Calculated properties

Fe3PtB2 (space group Fmm2) / SevenNet-l3i5 (machine-learned potential) / unit cell volume 237.4 Å³ / number of atoms in the cell 24